Computed values

[PET-OMat-S (machine-learned potential)] V2Si5C7 (No. 160): unit cell volume (hexagonal axes, Z = 3) = 454.7 Å³
[r2SCAN+rVV10] In3SCl7 (No. 156): unit-cell volume (11 atoms) = 281.2 Å³
[CHGNet 0.3.0+D3(BJ) (machine-learned potential)] vacancy-ordered double perovskite rubidium hexabromostannate: unit-cell volume (Z = 4) = 1216 Å³
[MACE-MPA-0 (machine-learned potential)] V3Ni4 (No. 139): unit cell volume (14 atoms) = 167.9 Å³
[PET-OMat-S+D3(BJ) (machine-learned potential)] Sc2InYN4 (No. 166): volume of the conventional unit cell (hexagonal axes) = 296.8 Å³, number of formula units Z = 3
[r2SCAN+D3(BJ)] Mg2Zn3Se4Te (R3m): unit cell volume (hexagonal axes, 30 atoms) = 748.7 Å³
[DFT (PBEsol)] In2Al4PSb5 (No. 8): unit cell volume = 705.8 Å³, number of atoms in the cell = 24
[DFT (PBEsol)] YNiIn (No. 189): cell volume V = 175.0 Å³, number of atoms in the cell = 9
[r2SCAN+U] Bi2MnFeO6 (C2/m): cell volume V (40 atoms) = 576.0 Å³
[hybrid DFT (HSE06)] Cs2Na2HfTe4 (No. 21): cell volume V (18 atoms) = 814.5 Å³
[DFT (PBEsol)] SrCaNCl (P63mc): unit-cell volume = 163.1 Å³, number of formula units Z = 2
[DFT (r2SCAN)] Zr2GeN4 (Pbam): cell volume (14 atoms) = 155.5 Å³
[DFT (r2SCAN)] Ni3InGa3 (P-3m1): unit cell volume = 203.3 Å³, number of atoms in the cell = 14
[SCAN+rVV10] argutite (germanium dioxide): unit cell volume (6 atoms) = 55.73 Å³
[DFT (PBEsol)] ZrMo6P4 (No. 187): volume of the unit cell (11 atoms) = 160.1 Å³
[rev-vdW-DF2] TiV2RuN4 (No. 164): cell volume V (Z = 1) = 72.76 Å³, volume per atom = 9.095 Å³
[DFT (LDA)] CuPt-ordered InGaP2: cell volume (hexagonal axes) = 267.5 Å³, number of formula units Z = 3
[GFN1-xTB (tight binding)] ordered AlSb0.25As0.75 (No. 215): unit cell volume = 180.9 Å³, number of atoms in the cell = 8
[r2SCAN+U] K3CaNi2F9 (P-3m1): conventional cell volume (Z = 1) = 213.2 Å³
[PET-OMat-S (machine-learned potential)] CaHfPt10 (No. 191): volume of the conventional unit cell (Z = 1) = 216.9 Å³, volume per atom = 18.08 Å³
[DFT (r2SCAN)] L21 NdCu2In: unit cell volume (16 atoms) = 305.4 Å³
[vdW-DF-cx] Ag2MoI4O14 (No. 15): unit-cell volume = 1185 Å³, number of atoms in the cell = 84, volume per atom = 14.11 Å³
[DFT (r2SCAN)] Na5Os3O12 (No. 157): unit cell volume (20 atoms) = 246.0 Å³, volume per atom = 12.30 Å³
[DFT (PBEsol)] MgAs2 (No. 98): unit cell volume (Z = 4) = 284.3 Å³
[DFT (PBEsol)] Fr2Zn2Te3 (No. 12): unit-cell volume (Z = 2) = 523.2 Å³
[DFT (PBEsol)] Nb5VAl2 (I4/mmm): cell volume = 263.9 Å³, number of atoms in the cell = 16
[SOGGA] SrCa3Se4 (Imma): cell volume V = 842.4 Å³, number of formula units Z = 4, volume per atom = 26.32 Å³
[r2SCAN+rVV10] SnCSb (No. 164): volume of the unit cell (18 atoms) = 423.5 Å³
[r2SCAN+SOC] TiIr2Ga (No. 139): unit cell volume (8 atoms) = 114.5 Å³
[DFT (PBEsol)] Pt3Se4S2 (R3): unit cell volume (hexagonal axes) = 515.2 Å³, number of formula units Z = 3
[hybrid DFT (HSE06)] NaRa2O6I (No. 225): unit-cell volume (Z = 4) = 612.3 Å³
[PET-OMat-S (machine-learned potential)] Ba2GaTe4 (P21/m): volume of the unit cell = 533.0 Å³, number of atoms in the cell = 14